First-principles data

| formula | space group | functional | volume of the unit cell [Å³] | number of formula units Z |
|---|---|---|---|---|
| Ge1 Nb1 Si3 W1 | Cm | r²SCAN | 172.8 | 2 |